chalcopyrite copper gallium ditelluride by PBE+D3 -> unit cell volume 445.0 Å³, number of formula units Z 4, volume per atom 27.81 Å³
SnSiO4 in C2 by SevenNet-0 (machine-learned potential) -> unit cell volume 442.5 Å³, number of atoms in the cell 24
CoCu in C2 by SevenNet-0 (machine-learned potential) -> unit cell volume (16 atoms) 182.9 Å³, volume per atom 11.43 Å³
CdAs2O6 in P-31m by r2SCAN+rVV10 -> unit cell volume (9 atoms) 98.64 Å³
KAg₃ZrSe₃S in R3m by MACE-MPA-0+D3(BJ) (machine-learned potential) -> unit cell volume (hexagonal axes, 27 atoms) 740.5 Å³
PtSn₄ in Ccce by DFT (r2SCAN) -> unit cell volume 478.3 Å³, number of formula units Z 4
KCa3Al3Ge3O14 in Cm by DFT (r2SCAN) -> unit cell volume (48 atoms) 644.6 Å³
ordered Ti₀.₅Hf₀.₅ in Pmma by DFT-PBEsol -> unit cell volume 76.74 Å³, number of atoms in the cell 4
NbW₃ in Fm3̄m by DFT-PBEsol -> unit cell volume (Z = 4) 256.9 Å³, volume per atom 16.06 Å³
ε-HfH2 in I4/mmm by DFT (LDA) -> unit cell volume (6 atoms) 49.72 Å³
BaSrCeFeO6 in F-43m by DFT-PBEsol -> unit cell volume 538.5 Å³, number of atoms in the cell 40
Hg₆S₃SeTe₂ in C2/m by DFT-PBEsol -> unit cell volume 552.7 Å³, number of atoms in the cell 24